DFT results

r²SCAN+U run on FePO₄-II, 300 K finished: lattice thermal conductivity along the a axis within a single 100 nm grain = 7.5 W/mK, lattice thermal conductivity along the b axis within a single 100 nm grain = 5.2 W/mK, lattice contribution to the thermal conductivity along c within one grain of size 100 nm = 5.2 W/mK
DFT (r2SCAN) run on low-cristobalite AlPO4 (C2221) finished: static dielectric constant ε0 = 3.8 [experimental value: AlPO4 (phase not stated): static permittivity = 3 (microwave dielectric ceramic)]
r²SCAN+rVV10 run on HfO₂ (111) (Fm-3m) with a PbS (100) (Fm-3m) overlayer finished: interfacial work of separation = 0.532 J/m^2, minimum distance across the interface d_min = 2.56 Å, dipole potential step across the interface = -0.757 eV
DFT (r2SCAN) run on Ba4SrTa3O12 (Im-3m) finished: average QTAIM charge of Ba = 1.59 e, average QTAIM charge of Sr = 1.54 e, average QTAIM charge of Ta = 2.85 e, average QTAIM charge of O = -1.37 e
LAK run on rutile HfO2 (P42/mnm) (remark: doubtful: it includes the strain energy of another functional's geometry) finished: formation energy from the elements = -3.94 eV atom⁻¹ [experimental value: HfO2 (phase not stated): formation enthalpy = -271 kcal/mol (298 K)]
r²SCAN+SOC run on ZnGa₄As₄S (#160) (remark: The undoped crystal's own electrons and holes change the coefficient by 10 μV/K or more up to 10¹⁸ per cm³ at 900 K, and the second set's often at heavier doping and lower temperature too. Those values hang on the gap, and on giving electrons and holes the same relaxation time. r2SCAN usually makes a gap too narrow. HSE06 gives these bands a gap of 1.32 eV) finished: S_undoped(600 K) with DOS scattering = -782 uV/K, S_undoped(900 K) with DOS scattering = -521 uV/K
DFT (r2SCAN) run on ZrTi₂Ni₉ (#166) finished: (s11 + s12) at T = 0 K = 2.58 1/TPa, elastic compliance S13 at 0 K = -0.87 1/TPa, elastic compliance S33 at 0 K = 3.35 1/TPa
DFT (r2SCAN) run on LaScMoO₆ (#149) finished: formation energy from the elements = -3.10 eV atom⁻¹
DFT (LDA) run on ordered CsNaSe₀.₅Te₀.₅ (#99) finished: calculated band gap = 1.73 eV
PET-OMAD-S (machine-learned potential) run on ZnIn₂SnN₄ (#82) finished: isotropic shear modulus μ (Hill approximation) = 56.55 GPa, Young's modulus E in the Hill approximation = 149.0 GPa, C11 = 180.2 GPa, C12 = 116.4 GPa, C13 = 113.7 GPa, C33 = 177.2 GPa
DFT (r2SCAN) run on LaIr₂GaSn (#129) finished: number of electrons in occupied 4s states per Ga atom = 1.1, Ga 4s-band center vs. EF (occupied states) = -6.82 eV, number of electrons in occupied 4p states per Ga atom = 2.0, Ga 4p-band center vs. EF (occupied states) = -3.42 eV, number of electrons in occupied 5s states per Sn atom = 1.3, Sn 5s-band center vs. EF (occupied states) = -8.29 eV
DFT (r2SCAN) run on Li₂Ni₅Si (#123) finished: bulk modulus K = 99 GPa
DFT (r2SCAN) run on Na₃LiP₂O₇ (#20) finished: specific heat capacity at constant volume cV (T = 298 K) = 0.902 kJ/(kg K)
DD-RSH-CAM run on trigonal YOF, Ru at an interstitial site (remark: further charges may be stable) finished: (+3/+2) thermodynamic transition level above the valence band edge = 3.08 eV, (+3/+2) thermodynamic transition level below the conduction band edge = 5.46 eV, (+2/+1) thermodynamic transition level above the valence band edge = 5.14 eV, (+2/+1) thermodynamic transition level below the conduction band edge = 3.39 eV
r²SCAN+rVV10 run on Ag₂BiInS₄ (#31) finished: ΔE_hull = 76 meV per atom, atomization energy per atom = 3.35 eV atom⁻¹, D_calc = 5.57 g/cc, SOC-corrected formation energy = -0.331 eV atom⁻¹
DFT (r2SCAN) run on FePt₆Al (#123) finished: average QTAIM charge of Fe = 1.06 e, average QTAIM charge of Pt = -0.54 e, average QTAIM charge of Al = 2.18 e
DFT (r2SCAN) run on NaNd2OsO6 (P21/c) finished: modulus of rigidity = 59.8 GPa, elastic modulus = 155 GPa, Poisson's ratio (μ) = 0.29, D_calc = 7.62 g/cc, B = 125 GPa, A^U = 0.20
DFT (r2SCAN) run on La₂RuAl (#185) finished: atomic volume = 24.5 Å3/atom
r²SCAN+rVV10 run on ZnBeTe2 (Pmn21), at 300 K finished: lattice thermal conductivity along the a axis within a single 100 nm grain = 8.2 W/mK, lattice thermal conductivity along the b axis within a single 100 nm grain = 6.0 W/mK, lattice contribution to the thermal conductivity along c within one grain of size 100 nm = 5.9 W/mK
r²SCAN+rVV10 run on C₁₀H₉ClN₄S (#2) finished: calculated smallest direct gap = 2.31 eV
DFT (r2SCAN) run on La14YSn (P4/mmm) finished: number of electrons in occupied 5d states per La atom = 2.3, La 5d-band center vs. EF (occupied states) = -0.94 eV, number of electrons in occupied 4f states per La atom = 0.1, La 4f-band center vs. EF (occupied states) = -0.61 eV, number of electrons in occupied 4d states per Y atom = 1.7, Y 4d-band center vs. EF (occupied states) = -0.78 eV
DFT (r2SCAN) run on MgZnSe2 (P-421m), 2 + 2 superlattice finished: me* = 0.19 m_e
DFT (r2SCAN) run on BaAgAuF6 (C2) finished: D_calc = 5.94 g/cc
DFT (r2SCAN) run on Ti4Mn2O (Fd-3m) finished: D_calc = 5.61 g/cc, atomization energy per atom = 4.93 eV atom⁻¹, density of states at the Fermi level = 0.63 per eV per atom
DFT (r2SCAN) run on Cr₃FeAl₂ (#99) finished: absorption cross section per particle volume (C_abs/V) for a small sphere immersed in water, 400 to 700 nm = 10 μm²/μm³, absorption cross section per particle volume (C_abs/V) for a small sphere immersed in water, 700 to 1350 nm = 4.1 μm²/μm³
r²SCAN+SOC run on Na(N₂H₄)₂(BH₄) (#9) finished: valence-band spin-splitting energy = 0.00 meV, conduction-band spin splitting = 0.00 meV
DFT (r2SCAN) run on Zr₂NiCu (#6) finished: μ_0M_s = 0.049 T, spin polarisation at the Fermi level = 13 %
hybrid DFT (HSE06) run on (111)-oriented Mg₂(BO₃)F surface (#62), Mg-terminated, with OF beneath, from the bulk band edges finished: surface IP = 6.52 eV
DFT (r2SCAN) run on SrPd₄Cu₂Ga (#166) finished: Sr-4d N(EF) per eV per Sr atom = 0.20, Pd-4d N(EF) per eV per Pd atom = 0.14, Cu-3d N(EF) per eV per Cu atom = 0.082, Ga-4s N(EF) per eV per Ga atom = 0.082, Ga-4p N(EF) per eV per Ga atom = 0.32
DFT (r2SCAN) run on NpPuO₅ (#15) finished: m(Np) = 1.58 μ_B, m(Pu) = 2.74 μ_B
DFT (r2SCAN) run on Fe₃Ni₁₂Pt (#123) finished: abs(m_spin) on Fe (SOC) = 3.17 μ_B, abs(m_spin) on Ni (SOC) = 0.83 μ_B, abs(m_spin) on Pt (SOC) = 0.28 μ_B, net spin magnetisation including spin-orbit coupling = 18.63 μB per formula unit
DFT (r2SCAN) run on NaCuTe (#129) finished: formation energy from the elements = -0.58 eV atom⁻¹